Formula & Symmetry & Functional & Result \\
\hline
LiBaAl$_{2}$Si$_{2}$ & P-3m1 & r²SCAN & density 3.30 g/cm³; cohesive energy 3.70 eV/atom; states at Fermi level 0.24 per eV per atom \\
Na$_{2}$BiSbO$_{6}$ & R3 & r²SCAN & density 5.76 g/cm³; energy above competing phases 3 meV/atom; cohesive energy 3.93 eV/atom \\